Q: What does r2SCAN with the gap of HSE06, with independent particles give for the gallium vanadium oxide GaVO4 in #13 (gap: HSE06, wavelength: 193, period: 100, width: 30, height: 150)?
A: The refractive index n of the film at 193 nm is 2.19 and the film k at 193 nm is 1.18.